Calculated properties

Formula	Symmetry	System	Theory	Result
K2IrO4	I4/mmm	-	r2SCAN	ρ_calc 5.50 g/cm^3; energy relative to the most stable decomposition products 65 meV per atom; cohesive energy Ec 4.11 eV atom⁻¹; D(EF) 0.37 per eV per atom
PtNaP	P-6m2, hexagonal	-	r2SCAN	ρ_calc 6.90 g/cm^3; cohesive energy Ec 3.99 eV atom⁻¹; D(EF) 0.425 per eV per atom
PbCs2F6	P-3m1, trigonal	-	r2SCAN	ρ_calc 5.45 g/cm^3; cohesive energy Ec 3.71 eV atom⁻¹
BaLi4Te3	R-3m, rhombohedral	-	r2SCAN	ρ_calc 3.99 g/cm^3; energy relative to the most stable decomposition products 14 meV per atom; cohesive energy Ec 3.31 eV atom⁻¹
LiSiB	F-43m, cubic	non-spin-polarized	r2SCAN	ρ_calc 2.28 g/cm^3; cohesive energy Ec 3.92 eV atom⁻¹
BiCaBa2P	P-6m2, hexagonal	-	r2SCAN	ρ_calc 4.85 g/cm^3; cohesive energy Ec 3.41 eV atom⁻¹
NbScB4	P6/mmm, hexagonal	-	r2SCAN	ρ_calc 5.27 g/cm^3; cohesive energy Ec 6.81 eV atom⁻¹; D(EF) 0.15 per eV per atom
Co3OF5	Cm, monoclinic	-	r2SCAN	ρ_calc 4.91 g/cm^3; energy relative to the most stable decomposition products 41 meV per atom; cohesive energy Ec 4.40 eV atom⁻¹